First-principles data

Calculations on Zn₂MgSeO₆ (C2/c) with r²SCAN yield an ε∞ of 3.90, an ionic dielectric constant of 7.69, a RI of 1.97, a refractive index anisotropy (Δn) of 0.014, a sub-bandgap reflectance of 0.107 and an electronic polarizability αe of 12.4 Å³ per formula unit.